Computed values

Compound; Space group; Theory; Result
HgInBr4; P-1; rev-vdW-DF2; volume of the unit cell (12 atoms) 397.4 Å³
Ag8Al; I4/mmm; r2SCAN-L; "volume of the conventional unit cell 312.9 Å³; number of formula units Z 2; volume per atom 17.39 Å³"
Sc2BiSe; R3m; r2SCAN meta-GGA; "unit cell volume (hexagonal axes) 284.8 Å³; number of formula units Z 3"
AgCu2SbTe4; I-42m; r2SCAN+rVV10; "unit cell volume 465.3 Å³; number of atoms in the cell 16"